| crystal | functional | relative formation volume [%] | formation energy (E_form) [kJ/mol] | formation energy relative to competing phases [kJ/mol] | elastic modulus [GPa] | bulk modulus (K) [GPa] | shear modulus G [GPa] |
|---|---|---|---|---|---|---|---|
| Ni3Sn2 | r2SCAN meta-GGA | -14.3 | -128.0 | -18.5 | 178 | 147 | 69 |